| Formula | Symmetry | Functional | Width of the hyperbolic frequency range [eV] | Average imaginary part of the interband relative permittivity (800–2500 nm) |
|---|---|---|---|---|
| ZnIn₈Bi₂ | Immm, no. 71 | DFT (r2SCAN) | 0.00 | 90 |
| TaCuAl | Amm2, no. 38 | DFT (r2SCAN) | 0.00 | 48 |
| Ni₇AsP₂ | I4/mmm, no. 139 | DFT (r2SCAN) | 0.04 | 43 |
| CoRh4CuGa2 | P4/mmm | DFT (r2SCAN) | 0.00 | 30 |
| CaLaRh₂Ga₄ | Amm2, no. 38 | DFT (r2SCAN) | 0.00 | 36 |
| SrPd2SiP | I4mm | DFT (r2SCAN) | 0.00 | 21 |
| Ag₅Se₂F₂ | C2/m, no. 12 | DFT (r2SCAN) | 0.38 | 7.9 |
| Ti₆SiTe₂ | P6̄2m, no. 189 | DFT (r2SCAN) | 0.00 | 41 |
| YAu₆Si₂ | P4/mmm, no. 123 | DFT (r2SCAN) | 0.00 | 38 |
| NbW4Mo | C2/m | DFT (r2SCAN) | 0.00 | 29 |
| Ni₂IrGa₃ | P4/mmm, no. 123 | DFT (r2SCAN) | 0.00 | 21 |
| Ba₂Au₃GaGe₄ | P4̄m2, no. 115 | DFT (r2SCAN) | 0.00 | 30 |